Calculated properties

PBEsol gives Ca2Cu2CoO2S2 (I4/mmm) a unit cell volume of 246.2 Å³ and a number of formula units Z of 2.
LDA predicts that Ba2Ag2S2Se (C2/m) has a unit cell volume (14 atoms) of 373.6 Å³.
r2SCAN gives argyrodite (Ag8GeS6) a unit cell volume of 1208 Å³ and a number of formula units Z of 4.
PBEsol predicts that montroydite (HgO) has a unit cell volume (Z = 4) of 131.5 Å³.
r²SCAN+rVV10 predicts that AgAlSnTe4 (I-4) has a unit cell volume of 461.7 Å³ and a number of formula units Z of 2.
SevenNet-l3i5 (machine-learned potential) gives AuCu4Mg3Zn (Fmm2) a unit cell volume of 542.0 Å³, a number of atoms in the cell of 36 and a volume per atom of 15.06 Å³.
r2SCAN gives NdZn3As3 (P6_3/mmc) a unit cell volume (Z = 2) of 308.1 Å³ and a volume per atom of 22.01 Å³.
r2SCAN gives MnAl2Si (P6_3/mmc) a unit cell volume of 109.0 Å³ and a number of formula units Z of 2.
r2SCAN gives Ba2MgPt4Sn3 (P-4m2) a unit cell volume of 239.9 Å³ and a number of atoms in the cell of 10.
r2SCAN gives K7Au3O2 (I4/mmm) a unit cell volume of 730.6 Å³ and a number of atoms in the cell of 24.
PBE predicts that B4P3N (Pm-3m) has a unit cell volume of 72.93 Å³, a number of atoms in the cell of 8 and a volume per atom of 9.116 Å³.
LDA gives RbNaIrF6 (P312) a unit cell volume (Z = 1) of 153.1 Å³.
r2SCAN gives AgGa4Al7 (P-3m1) a unit cell volume (Z = 1) of 196.9 Å³ and a volume per atom of 16.41 Å³.
r2SCAN gives PtPb3 (Cmcm) a unit cell volume (16 atoms) of 429.9 Å³.
r²SCAN+rVV10 predicts that La2CoNiC (P4/mmm) has a unit cell volume (5 atoms) of 97.88 Å³.
r²SCAN+rVV10 predicts that Y3Pd7Au2 (P2/m) has a unit cell volume of 207.2 Å³, a number of formula units Z of 1 and a volume per atom of 17.27 Å³.
r²SCAN+rVV10 gives Sr2PbSbO6 (P2_1/c) a unit cell volume of 287.8 Å³ and a number of atoms in the cell of 20.
PBE gives MnCdPI (P3m1) a unit cell volume of 94.81 Å³ and a number of atoms in the cell of 4.
PET-OMat-S (machine-learned potential) predicts that MnAl2 (P4/mmm) has a unit cell volume of 48.02 Å³ and a number of atoms in the cell of 3.
vdW-DF3-opt2 gives CsRbMgSe2 (I-4m2) a unit cell volume (10 atoms) of 359.7 Å³.
r2SCAN gives Li2CdGe (P-6m2) a unit cell volume of 74.65 Å³, a number of formula units Z of 1 and a volume per atom of 18.66 Å³.
PET-OMat-S (machine-learned potential) gives Au4Si (I-42m) a unit cell volume (Z = 2) of 184.8 Å³.
PBEsol predicts that YHfZr3AlN2 (P3m1) has a unit cell volume (Z = 1) of 139.3 Å³ and a volume per atom of 17.41 Å³.
MACE-MPA-0 (machine-learned potential) predicts that Cd4MnSe5 (R3m) has a unit cell volume (hexagonal axes, Z = 3) of 883.4 Å³.
r2SCAN gives MgZn7Ge4O16 (P2) a unit cell volume of 289.8 Å³ and a number of formula units Z of 1.
PBE gives RuCo3GeSi3 (R3) a unit cell volume (hexagonal axes) of 286.4 Å³ and a number of atoms in the cell of 24.
r²SCAN+rVV10 gives B6Sb (R-3m) a unit cell volume (hexagonal axes) of 431.8 Å³, a number of formula units Z of 6 and a volume per atom of 10.28 Å³.
optB86b-vdW gives kagome-staircase Ni3V2O8 a unit cell volume (52 atoms) of 546.0 Å³ and a volume per atom of 10.50 Å³.
HSE03 gives Ti5MoCN5 (P3m1) a unit cell volume of 114.1 Å³, a number of formula units Z of 1 and a volume per atom of 9.510 Å³.
MACE-MPA-0 (machine-learned potential) predicts that WO3 (P6_322) has a unit cell volume (Z = 2) of 98.78 Å³.
r²SCAN+SOC gives SnGe2 (Imm2) a unit cell volume of 320.4 Å³ and a number of formula units Z of 4.
MACE-MPA-0 (machine-learned potential) gives MgCd3S3Se (P3m1) a unit cell volume of 211.9 Å³ and a number of atoms in the cell of 8.